Computed values

Task: estimate the r²SCAN+rVV10 result for Zn3SnGeTe5 in #160.
Answer: cell volume V (hexagonal axes) 870.9 Å³, number of atoms in the cell 30 and volume per atom 29.03 Å³

Task: estimate the PET-OMAD-S (machine-learned potential) result for BaMgSi in P4/nmm.
Answer: cell volume V (Z = 2) 164.0 Å³ and volume per atom 27.33 Å³

Q: What does r²SCAN+rVV10 give for ordered LaSb0.8P0.2 in #139?
A: The cell volume V is 744.0 Å³, the number of atoms in the cell is 20 and the volume per atom is 37.20 Å³.

Q: What does r2SCAN meta-GGA give for Sc3AsS2 in #71?
A: The cell volume V (12 atoms) is 224.3 Å³.

Task: estimate the SevenNet-0 (machine-learned potential) result for YZn2SbO6 in #146.
Answer: cell volume V (hexagonal axes, Z = 3) 370.1 Å³

Q: What does r2SCAN meta-GGA give for zinc-blende BeS?
A: The cell volume V is 115.4 Å³ and the number of atoms in the cell is 8.

Task: estimate the r2SCAN meta-GGA result for TlLa2O2 in #139.
Answer: cell volume V (Z = 2) 236.6 Å³

Task: estimate the r2SCAN meta-GGA result for In3NAsSb in #156.
Answer: cell volume V (Z = 1) 154.9 Å³ and volume per atom 25.82 Å³

Task: estimate the r2SCAN meta-GGA result for LiAgY2S4 in R-3m.
Answer: cell volume V (hexagonal axes) 504.5 Å³ and number of formula units Z 3

Q: What does HSE12 give for Ca2In in #189?
A: The cell volume V (Z = 3) is 301.7 Å³.

Task: estimate the PET-OMat-S (machine-learned potential) result for Y2Hf3N4 in #164.
Answer: cell volume V (9 atoms) 127.6 Å³

Q: What does DFT (PBE) give for ScGaAs2 in #156?
A: The cell volume V is 106.1 Å³ and the number of atoms in the cell is 4.

Task: estimate the r²SCAN+rVV10 result for TlScZrS6 in #15.
Answer: cell volume V 788.0 Å³, number of atoms in the cell 36 and volume per atom 21.89 Å³

Q: What does r²SCAN+U give for SrLaCoRuO6 in #7?
A: The cell volume V (20 atoms) is 246.8 Å³.

Task: estimate the r2SCAN meta-GGA result for La2MnCo3Ge4 in #21.
Answer: cell volume V (Z = 2) 359.6 Å³ and volume per atom 17.98 Å³

Task: estimate the r2SCAN meta-GGA result for CaO2 in #62.
Answer: cell volume V (12 atoms) 149.8 Å³